Simulation summary

rock-salt CdO by MS2 => unit cell volume (Z = 4) 105.1 Å³
MnP-type NiSi (Pnma, orthorhombic) by GFN1-xTB (tight binding) (remark: doubtful: it relaxed to a cell whose proportions differ from the given one's by over 8%) => conventional cell volume (8 atoms) 111.3 Å³, volume per atom 13.92 Å³
Ti₂MoAl (P4₂/mmc, tetragonal) by GGA-PBEsol => unit cell volume (Z = 2) 124.6 Å³
Zr₂GeSiO₈ (I-4, tetragonal) by GGA-PBEsol => unit cell volume 242.5 Å³, number of atoms in the cell 24, volume per atom 10.10 Å³
ZnMn₂Cl₆ (C2/c, monoclinic) by r2SCAN+U+rVV10 => conventional cell volume 821.9 Å³, number of atoms in the cell 36
Ni4Pt5 (I4/mmm) by r²SCAN => volume of the conventional unit cell (18 atoms) 243.9 Å³
ZrZn5Ga (P4/mmm) by SevenNet-0 (machine-learned potential) (remark: doubtful: it relaxed to a cell whose proportions differ from the given one's by over 8%) => conventional cell volume (Z = 1) 124.0 Å³
Cd4TeSe3 (Pm-3m) by GGA-PBEsol => cell volume 188.9 Å³, number of atoms in the cell 8
SrIn₂P₂ (P6₃/mmc, hexagonal) by r2SCAN+rVV10 => volume of the conventional unit cell (10 atoms) 260.8 Å³
ZnGeO₃ (Aem2, orthorhombic) by r²SCAN => cell volume V (20 atoms) 298.4 Å³
WMoIrAl (F-43m) by MACE-MPA-0 (machine-learned potential) => unit cell volume 236.1 Å³, number of formula units Z 4
AgCu₂AlTe₄ (I-42m, tetragonal) by MACE-MPA-0 (machine-learned potential) => unit cell volume 457.1 Å³, number of atoms in the cell 16